First-principles data

With r2SCAN, we obtain for defect chalcopyrite cadmium gallium telluride a unit cell volume of 459.3 Å³ and a number of atoms in the cell of 14.
With SevenNet-0 (machine-learned potential), we obtain for zincblende Si0.5Ge0.5 [F-43m] a cell volume of 175.3 Å³ and a number of atoms in the cell of 8.
Calculations on monoclinic Pd3Ba5 [C2/m] with r2SCAN yield a cell volume of 1179 Å³ and a number of atoms in the cell of 32.
With GFN1-xTB (tight binding), we obtain for InAl3P4 [Pm] a volume of the unit cell (8 atoms) of 181.5 Å³.
With r2SCAN+U, we obtain for monoclinic Fe3SbP4O16 [Pm] a volume of the unit cell of 289.4 Å³ and a number of formula units Z of 1.
With PBEsol, we obtain for TiMoNi4 [C2/m] a unit-cell volume (12 atoms) of 142.4 Å³ and a volume per atom of 11.87 Å³.
Calculations on monoclinic ordered LaAl0.5Ga0.5O3 [C2/m] with PBE+D3 yield a volume of the unit cell (20 atoms) of 230.8 Å³.
Calculations on tetragonal MnHf2 [I4/mmm] with mBEEF yield a unit cell volume of 103.7 Å³ and a number of atoms in the cell of 6.